Calculations on a (0 0 1)-oriented surface of HfTiS4 (P2_1) (t_film = 12.2 Å) with DFT-HSE06 yield a surface electron affinity χ of 4.42 eV.
Calculations on a (0 1 0)-oriented surface of MgZrNi2 (Amm2) (t_film = 8.4 Å) with DFT-HSE06 (remark: doubtful: it includes the strain energy of another functional's geometry) yield a surface energy σ of 1.67 J m-2.
Calculations on TbWO4Br (P-1) with DFT-r2SCAN yield a stiffness coefficient c11 of 84.1 GPa, a stiffness coefficient c12 of 8.8 GPa, a stiffness coefficient c13 of 35.5 GPa, a stiffness coefficient c22 of 123 GPa, a stiffness coefficient c23 of 19.5 GPa and a stiffness coefficient c33 of 116 GPa.
With DFT-r2SCAN, we obtain for YZr2N3 (P-3m1) a spectral width of the transparent region above the lowest plasmon frequency of 0.12 eV, a spectral width of the hyperbolic region of 0.00 eV, a CIELAB chroma of 68, a L* of 91, a colour coordinate a* of -13 and a colour coordinate b* of 67.
Calculations on Y2Co15Al2 (R-3m) with DFT-r2SCAN yield a mean atoms-in-molecules (AIM) basin volume for Y of 14.1 Å3, a mean atoms-in-molecules (AIM) basin volume for Co of 13.4 Å3 and a mean atoms-in-molecules (AIM) basin volume for Al of 7.3 Å3.
Calculations on MoCr2Ga (Ama2) with DFT-r2SCAN yield a ρλ along the worst axis of 21.0 ×10⁻¹⁶ Ω m².
With DFT-r2SCAN, we obtain for AgGa(SeO4)2 (C2/m) (for T = 300 K) an ω at 90% κ_ph accumulation (100 nm grains) of 332 1/cm.
With DFT-r2SCAN, we obtain for Cu in dilute solid solution in Hf3ZrC4 (Pm-3m) a solution enthalpy ΔH_sol of copper of 2.46 eV, an enthalpy of dissolution per Cu atom at saturation of 2.48 eV, a Cu impurity relaxation volume Ω_rel of 10.0 Å3 and an excess of the dissolution enthalpy at saturation over its element-referenced value of 0.03 eV.